Computed values

| formula | space group | theory | result |
|---|---|---|---|
| La2Rh2PdSi3 | Amm2 | PBEsol | cell volume V 299.5 Å³; number of atoms in the cell 16 |
| antifluorite Rb2S | - | PET-MAD-S 1.6 (machine-learned potential) | volume of the unit cell (12 atoms) 466.6 Å³ |
| LiGaGeSe4 | I-4 | r2SCAN+rVV10 | volume of the unit cell (14 atoms) 346.9 Å³ |
| ordered Hf0.8Ti0.2S2 | C2/m | PBE+D3(BJ) | cell volume V (30 atoms) 625.4 Å³ |
| Ag2ZnIn2S5 | Cm | PBEsol | unit cell volume (20 atoms) 455.9 Å³ |
| Ti2SiAsTe2 | P-4m2 | LDA | unit-cell volume 119.4 Å³; number of atoms in the cell 6 |
| Sr2ZrTiO6 | P4mm | CHGNet 0.3.0 (machine-learned potential) | cell volume V 136.6 Å³; number of atoms in the cell 10 |
| BaHfH6 | R-3m | PET-OMat-S (machine-learned potential) | volume of the conventional unit cell (hexagonal axes) 224.4 Å³; number of formula units Z 3 |
| BaLa2CoO5 | P4/mbm | r²SCAN | cell volume 277.4 Å³; number of atoms in the cell 18; volume per atom 15.41 Å³ |
| Hf2TiTe6 | P-3m1 | HSE06+D3(BJ) | cell volume V 240.9 Å³; number of atoms in the cell 9 |
| Ni3CdGe4Se8 | Pm | PBE | unit-cell volume 376.6 Å³; number of atoms in the cell 16; volume per atom 23.54 Å³ |
| NiF2 | Pbcn | HSE06 | unit cell volume 132.8 Å³; number of formula units Z 4; volume per atom 11.07 Å³ |
| Sc2Zn | Cmcm | r²SCAN | volume of the conventional unit cell (12 atoms) 245.8 Å³; volume per atom 20.48 Å³ |
| Hf5ZrC6 | C2/m | r²SCAN | conventional cell volume (Z = 2) 302.2 Å³; volume per atom 12.59 Å³ |
| Hg2CdI6 | C2/c | r2SCAN+rVV10 | volume of the unit cell (Z = 4) 1453 Å³ |
| Ru3ZnGe2 | P4/mmm | r²SCAN | conventional cell volume (6 atoms) 81.12 Å³ |
| ordered Ba0.5Sr0.5ZrO3 | P4/mmm | MACE-MPA-0+D3(BJ) (machine-learned potential) | unit cell volume (10 atoms) 148.5 Å³ |
| VAu5 | P2/m | r²SCAN | conventional cell volume (Z = 1) 103.5 Å³ |
| AgInTe2 | I-42d | HSE06 | volume of the conventional unit cell (16 atoms) 547.4 Å³ |
| Ga2Al2P3As | Cm | r²SCAN | cell volume 335.9 Å³; number of atoms in the cell 16 |
| Cd2SbPS6 | Cm | PBE+D3 | volume of the unit cell (Z = 2) 469.6 Å³; volume per atom 23.48 Å³ |
| hexagonal TaB2 | - | PBE | conventional cell volume (Z = 1) 27.66 Å³; volume per atom 9.219 Å³ |
| PNbO4 | C2/c | PBEsol | cell volume V 319.8 Å³; number of atoms in the cell 24 |
| W5Al6 | Cmmm | PET-OMAD-S (machine-learned potential) | conventional cell volume (Z = 2) 330.4 Å³; volume per atom 15.02 Å³ |
| NiPd4Cu | P-3m1 | r²SCAN | cell volume (6 atoms) 83.16 Å³; volume per atom 13.86 Å³ |
| Xe | Im-3m | rVV10 | volume of the unit cell (2 atoms) 111.0 Å³ |
| Ti5ZnSi2 | I4/mmm | PET-OMAD-S (machine-learned potential) | conventional cell volume 237.0 Å³; number of atoms in the cell 16 |
| Ca6GaAsO2 | Fm-3m | r²SCAN | cell volume 838.8 Å³; number of formula units Z 4 |
| In2GaAl2P5 | Cm | MACE-MPA-0 (machine-learned potential) | unit cell volume 459.8 Å³; number of formula units Z 2; volume per atom 22.99 Å³ |
| NaCa3GaAs2Te2 | P21/c | r2SCAN+rVV10 | cell volume 972.7 Å³; number of atoms in the cell 36 |
| MgSbSe3 | R-3 | PBE+D3(BJ) | unit cell volume (hexagonal axes) 773.8 Å³; number of atoms in the cell 30; volume per atom 25.79 Å³ |
| hcp Fe | - | MEAM (force field) | conventional cell volume 23.52 Å³; number of atoms in the cell 2 |